First-principles data

Compound & Symmetry & Method & ε′(633 nm) & Dielectric loss factor ε″ at 633 nm wavelength \\
\hline
Y$_3$NiPt$_2$ & P2$_1$/m & r2SCAN & -2.5 & 17 \\
Sc$_4$Pt$_2$In & P6$_3$/mmc & r2SCAN & -3.6 & 11 \\
Hf$_3$Sn & P6$_3$/mmc & r2SCAN & -1.8 & 19 \\
Sc$_2$ZrNbN$_4$ & P2/m & r2SCAN & -8.4 & 5.3 \\
Mg$_4$AuSn$_2$ & Cmmm & r2SCAN & -4.1 & 19 \\
ordered MgGa$_{0.5}$Al$_{1.5}$ & R$\bar{3}$m & r2SCAN & -35 & 32 \\
Sr$_8$PdGe$_2$ & C2/m & r2SCAN & 0.43 & 11 \\
CaNi$_2$SiP & I4mm & r2SCAN & -0.63 & 7.9 \\
Ca$_2$IrCuAl$_4$ & Amm2 & r2SCAN & -3.9 & 12 \\
TaNiGe & Pnma & r2SCAN & 7.7 & 22 \\
ScHfGa$_2$ & Amm2 & r2SCAN & 0.27 & 15 \\
Cu$_2$In & Fd$\bar{3}$m & r2SCAN & -18 & 20 \\
ScGe & Cmcm & r2SCAN & 5.6 & 14 \\
Mg2Cu5Ga4 & Fmmm & r2SCAN & -17 & 24 \\
Ti$_3$MnCo$_4$ & R$\bar{3}$m & r2SCAN & 20 & 22 \\
YSc$_3$Au$_4$ & R$\bar{3}$m & r2SCAN & -3.9 & 7.2 \\